Computed values

When AcGe₂Ru₂ (I4/mmm) is calculated with GGA-PBEsol, the conventional cell volume is 191.8 Å³ and the number of atoms in the cell is 10.